DFT results

Compound & Symmetry & System & Functional & Result \\
\hline
Be(H$_{2}$PO$_{2}$)$_{2}$ (beryllium phosphinate) & P4$_{1}$2$_{1}$2 & Ga$_{Be}$, chemical potentials set by the host's decomposition products & r²SCAN+rVV10 with HSE06 band edges & formation energy ΔE$_{f}$ with the Fermi level at the center of the bandgap 1.50 eV \\
CsClF$_{6}$ & R$\bar{3}$ & under biaxial strain of +1.6% in the (0001) plane, other dimensions fixed & HSE06+BSE & E$_{b}$^exc of the direct-exciton ground state 3.064 eV; lowest bright exciton energy 2.416 eV \\
monoclinic La$_{2}$Si$_{2}$O$_{7}$(011)/rhombohedral BaTiO$_{3}$(11$\bar{2}$0) heterojunction & - & - & r²SCAN+rVV10 with HSE06 band edges & VBM of La$_{2}$Si$_{2}$O$_{7}$ relative to BaTiO$_{3}$ -0.69 eV; CBM of La$_{2}$Si$_{2}$O$_{7}$ relative to BaTiO$_{3}$ 2.59 eV \\
NaMn3O6 & C2/m & (010) surface, 8.4 Å film & r2SCAN meta-GGA & valence band maximum below the vacuum level 5.25 eV \\
Ba4MnP4 & P42/nmc & - & r²SCAN+rVV10 & net spin moment 0.33 Bohr magnetons per atom \\
CoRhPd & I4mm & - & r²SCAN + spin-orbit coupling & magnetic anisotropy energy density 0.36 MJ/m³; magnetic anisotropy energy (MAE) 0.092 meV per magnetic atom; μ₀H_a 0.91 T; magnetic hardness parameter κ 0.67; upper limit of the energy product 203 kJ/m³; spin contribution to the magnetization 1.01 T \\
Fe$_{3}$GaO$_{4}$F$_{4}$ & Pm & - & r²SCAN+U & net spin moment 0.00 Bohr magnetons per atom \\
MgTiVO$_{4}$ & Imma & - & r²SCAN+U & net spin moment 0.43 Bohr magnetons per atom \\
MgCdSi$_{2}$As$_{4}$ & I$\bar{4}$ & - & r2SCAN meta-GGA & m* of holes parallel to the (001) plane 0.55 m₀; hole effective mass along the c axis 0.31 m₀ \\
sellaite (magnesium difluoride) & - & at 600 kelvin & r2SCAN meta-GGA & median heat-carrier MFP 5.9 nm; κ-weighted median phonon speed 3.9 km s⁻¹; median lifetime of heat-carrying phonons 1.6 ps \\
Cs$_{2}$AmCl$_{6}$ & I4/mmm & - & r²SCAN+rVV10 shifted to the HSE06 gap & n$_{o}$(589 nm) 1.58; c-axis refractive index at 589 nm 1.66 \\
Sc$_{5}$Ag & Cm & - & r2SCAN meta-GGA & number of electrons in occupied 3d states per Sc atom 1.9; mean energy of the filled scandium 3d states measured from the Fermi level -0.96 eV; number of electrons in occupied 4d states per Ag atom 9.7; mean energy of the filled silver 4d states measured from the Fermi level -5.24 eV \\